Within r2SCAN meta-GGA, K4UO2(PO4)2 (space group P42/nmc) is found to have a calculated density of 3.63 g/cc, a decomposition energy (negative if stable) of -42 meV atom⁻¹ and a cohesive energy of 5.29 eV per atom.
Within r²SCAN+U, Sr2VO4 (strontium vanadium oxide) (space group P21/c) is found to have a calculated density of 4.54 g/cc.
Within DFT (PBEsol), Nb8Co4C9 (niobium cobalt carbide) (space group C2/m) is found to have a calculated density of 7.80 g/cc, a decomposition energy (negative if stable) of 66 meV atom⁻¹ and a N(EF) of 0.55 per eV per atom.
Within r2SCAN meta-GGA, Ba2LiAg3In2Ge2 (space group Pmm2) is found to have a calculated density of 6.519 g/cc, a mean nearest-neighbour distance of 2.875 Å, a unit cell dimension a of 4.711 Å, a b-axis length of 4.733 Å, a unit-cell edge length c of 11.20 Å and a mean bond length at the In site for 4-fold coordination of 2.807 Å.
IrWSe5 (space group P-1) was studied in r²SCAN+rVV10, where its calculated density equals 8.15 g/cc, its decomposition energy (negative if stable) equals 87 meV atom⁻¹, its cohesive energy equals 4.58 eV per atom and its N(EF) equals 0.27 per eV per atom.
Within rev-vdW-DF2, Zr2NI2 (space group P-3m1) is found to have a calculated density of 6.71 g/cc, a decomposition energy (negative if stable) of 110 meV atom⁻¹ and a N(EF) of 0.35 per eV per atom.
Within r²SCAN+rVV10, Ba2NF (space group R-3m) is found to have a calculated density of 5.68 g/cc, a decomposition energy (negative if stable) of -16 meV atom⁻¹ and a cohesive energy of 4.56 eV per atom.
Within r2SCAN meta-GGA, high-temperature clinoenstatite (MgSiO3) (space group C2/c) is found to have a calculated density of 3.10 g/cc, a decomposition energy (negative if stable) of 7 meV atom⁻¹ and a cohesive energy of 6.04 eV per atom. When MgSiO3 (enstatite, Pbca) is measured, the density is 3.194 g/cm³ (X-ray density).
Ga2Si (gallium silicide) (space group P2/c) was studied in r2SCAN meta-GGA, where its calculated density equals 4.69 g/cc, its decomposition energy (negative if stable) equals 26 meV atom⁻¹, its cohesive energy equals 3.42 eV per atom and its N(EF) equals 0.13 per eV per atom.
a-In18Zn11.5W5.4Sn3.5O61.6 was studied in r²SCAN+rVV10 (remark: a learned potential made the glass), where its mass density (ρ) equals 6.661 g/cc, its Young modulus equals 93.700 GPa, its average cation coordination number equals 5.288, its mean bond distance equals 2.070 Å and its per-atom formation energy equals -1.837 eV per atom.
Within r2SCAN meta-GGA, intermetallic Rh4NiMn5 (space group P3m1) is found to have a calculated density of 8.698 g/cc, a mean nearest-neighbour distance of 2.596 Å, a unit cell dimension a of 2.781 Å, a unit-cell edge length c of 21.23 Å and an average nearest-neighbor distance at the 12-coordinate Mn site of 2.742 Å.
Sr23SnNb4O32 (strontium tin niobium oxide) (space group Cm) was studied in HSE06 hybrid DFT, where its calculated density equals 4.83 g/cc and its decomposition energy (negative if stable) equals 96 meV atom⁻¹.